Calculated properties

When BaTa2O6 [#55] is calculated with HSE06, of the electrons alone, at long wavelengths, the birefringence is 0.153 and the refractive index n is 2.057.
When TiPt2 [#71] (species: O2) is calculated with DFT (r2SCAN), the energy release (−ΔE) on reactive uptake of O2 is 8.51 eV per molecule and the O2 mass uptake (step 1) is 2.1 %.
When Zn2(BO3)(OH)·H2O [P1] is calculated with r2SCAN+rVV10, the CBM effective mass is 0.50 m_0.
When In3GaP4 [R3m] is calculated with DFT (PBEsol), the lowest zone-center optical phonon frequency (negative if imaginary) is 44.48 cm-1, the average lattice thermal conductivity at 300 K is 33.09 W/(m·K), the in-plane (⊥ c) lattice thermal conductivity at 300 K is 33.40 W/(m·K), the lattice thermal conductivity in the c direction at 300 K is 32.48 W/(m·K) and the average lattice thermal conductivity of the isotopically pure crystal at 300 K is 33.52 W/(m·K).
We ran DFT (r2SCAN) on TbDyCu2O4 [#164] (remark: 4f levels left out) and found that its E_hull is 24 meV per atom and its volumetric mass density is 6.90 g/cm³.
When Li2CeSc2Se6 [C2/m] is calculated with r2SCAN with spin–orbit coupling, the energy separation of the spin-split valence bands is 0.00 meV, the α (VB spin splitting) is 0.00 eV Å, the spin splitting of the conduction band is 0.00 meV and the spin-splitting strength α in the conduction band is 0.00 eV Å.
We ran r2SCAN with HSE06 band edges on a substitutional La impurity at the Ca site (LaCa) in CaZrGeO5 [#2] and found that its (1+/1-) charge transition level above the VBM is 4.76 eV and its (1+/1-) charge transition level below the CBM is 0.90 eV.
We ran DFT (r2SCAN) on Ti12Ga3Sb [#47] and found that its largest sphere-integrated spin magnetisation is 0.73 μB.
We ran DFT (r2SCAN) on Y3Mg3IrZn2 [#189] and found that its Vzz at the Zn nucleus is -2.23 ×10²¹ V/m², its electric field gradient asymmetry η at the zinc nucleus is 0.00, its Zn quadrupolar coupling magnitude is 6.57 MHz and its highest nuclear quadrupole resonance frequency of zinc is 1.97 MHz.
We ran DFT (r2SCAN) on ZrAl2 [#191] and found that its lowest zone-center optical phonon frequency (negative if imaginary) is 153.7 cm-1.
When Ba2ZrSnO6 [#225] is calculated with DFT (PBEsol) (remark: doubtful: two programs disagree under PBEsol), the lowest zone-center optical phonon frequency (negative if imaginary) is 34.88 cm-1.
When K4(H3AsO4)(HSO4)2(SO4) [#2] is calculated with r2SCAN with spin–orbit coupling, the energy separation of the spin-split valence bands is 0.00 meV, the α (VB spin splitting) is 0.00 eV Å, the spin splitting of the conduction band is 0.00 meV and the spin-splitting strength α in the conduction band is 0.00 eV Å.
When WO2F [#7] is calculated with r2SCAN+U, the shear modulus is 70.4 GPa, the Young's modulus (Y) is 160 GPa, the ν is 0.14, the volumetric mass density is 6.73 g/cm³, the bulk modulus of elasticity is 63.0 GPa and the universal anisotropy is 4.5.
We ran DFT (r2SCAN) on HfPdGa5 [P4/mmm] and found that its electronic DOS at the Fermi energy is 0.31 per eV per atom.
We ran r2SCAN+rVV10 on Ba5BiSbO2 [#123] and found that its E_hull is 54 meV per atom, its cohesive energy is 4.42 eV per atom, its volumetric mass density is 5.77 g/cm³ and its formation energy E_f calculated with spin–orbit coupling (SOC) is -1.952 eV per atom.
We ran r2SCAN+rVV10 shifted to the HSE06 gap on Sn3S4 [C2/m] and found that its n at 589 nm along the indicatrix axis 29° from the crystallographic c axis is 3.32, its refractive index along the b axis at 589 nm is 3.68 and its index of refraction at 47° to the a-axis for a wavelength of 589 nm is 4.55.
We ran DFT (r2SCAN) on Be2HgZn3Te6 [#156] and found that its formation energy from the elements is -0.42 eV per atom.
We ran DFT (r2SCAN) on Mn3Si2Te6 [#163] (at 3 GPa) (remark: not the ground state) and found that its magnetization M is 1.08 μ_B/atom.
In experiments on Li2CrO4 (R-3), the density is 2.426 g/cm³ (phenacite structure). We ran DFT (r2SCAN) on Li2CrO4 [#148] and found that its shear modulus is 17.6 GPa, its Young's modulus (Y) is 47.2 GPa, its ν is 0.34, its volumetric mass density is 2.47 g/cm³, its bulk modulus of elasticity is 50.0 GPa and its universal anisotropy is 0.45.
When Ba2ScO3 [#71] is calculated with HISS (remark: without LO-TO splitting), the ω_max(Γ) is 477 cm-1.
When N on Se's site in trigonal Se [P3121] is calculated with hybrid DFT (HSE06), the (1+/0) charge transition level above the VBM is 0.14 eV, the (1+/0) charge transition level below the CBM is 1.43 eV, the (0/1-) charge transition level above the VBM is 0.71 eV and the (0/1-) charge transition level below the CBM is 0.86 eV.
We ran DFT (r2SCAN) on SrNb2Ir2 [#139] and found that its interband imaginary permittivity ε″ at 0.5 eV is 32, its interband imaginary permittivity ε″ at 0.75 eV is 41, its interband imaginary permittivity ε″ at 1 eV is 31, its interband imaginary permittivity ε″ at 1.25 eV is 18, its interband imaginary permittivity ε″ at 1.5 eV is 16 and its interband imaginary permittivity ε″ at 2 eV is 14.
When Mg2NbGa4 [#139] is calculated with DFT (r2SCAN), the ρ × λ (worst axis) is 16.8 ×10⁻¹⁶ Ω m².
When I4/mmm SrO2(001) on F-43m InP(110) is calculated with r2SCAN+rVV10, the interface separation energy is 0.793 J/m², the shortest nearest-neighbour distance across the interface is 1.57 Å and the interfacial dipole is -0.936 eV.
We ran DFT (r2SCAN) on CsMg2Cu2As3 [#47] (at 1.5 GPa) and found that its lattice constant a is 3.900 Å, its b is 4.316 Å, its lattice parameter c is 10.73 Å, its volumetric mass density is 4.904 g/cm³, its average nearest-neighbor distance is 2.665 Å and its shortest Mg–neighbor distance in the first coordination shell is 2.543 Å.
When Ir2RhCu [#25] is calculated with DFT (r2SCAN), the calculated VBM–CBM gap is 0.00 eV.
When an O vacancy (VO) in W2O3(PO4)2 [#62] (4c site (0.33, 0.25, 0.52)) is calculated with r2SCAN with HSE06 band edges (remark: further charges may be stable), the ZPL energy for hole capture by the +1 charge state is 3.11 eV, the Franck-Condon shift dFC for capture of a hole by a center of charge +1 is 0.83 eV, the ⟨ħω⟩ (h⁺ capture, initial q = +1) is 107 meV, the lower limit of the Huang-Rhys parameter for hole capture at q = +1 is 7.7, the ΔEb (classical, nonradiative hole capture, q = +1) is 1.58 eV and the Eem (radiative h⁺ capture, initial charge +1) is 2.28 eV.
When SrSc2S4 [#62] is calculated with r2SCAN with spin–orbit coupling, the intrinsic σ/τ along the a axis at 900 K is 0.00013 ×10¹⁸ per Ω m s, the conductivity-to-relaxation-time ratio (undoped, b direction, 900 K) is 0.00020 ×10¹⁸ per Ω m s and the σc/τ (undoped, 900 K) is 9.3e-05 ×10¹⁸ per Ω m s.
We ran DFT (r2SCAN) on Sc4Rh2PdCu [#166] and found that its number of electrons in occupied 3d states per Sc atom is 1.8, its occupied Sc 3d band center relative to the Fermi level is -2.43 eV, its number of electrons in occupied 4d states per Rh atom is 8.4, its occupied Rh 4d band center relative to the Fermi level is -2.79 eV, its number of electrons in occupied 4d states per Pd atom is 9.3 and its occupied Pd 4d band center relative to the Fermi level is -3.91 eV.
When the interface between Nb3Au and diamond(111) is calculated with DFT (r2SCAN), the specific interfacial energy is 3.41 J/m².
We ran r2SCAN with HSE06 band edges on N vacancy in Ba3Ca2Si2N6 [C2/c] (site 8f at 0.06 0.45 0.37, in the growth that favours it most) and found that its defect formation energy with EF halfway between the VBM and CBM is 0.65 eV.
When Bi2Au5F21 [#2] is calculated with DFT (r2SCAN), the Bader partial charge averaged over Bi sites is 2.39 e, the Bader partial charge averaged over Au sites is 1.57 e and the Bader partial charge averaged over F sites is -0.60 e.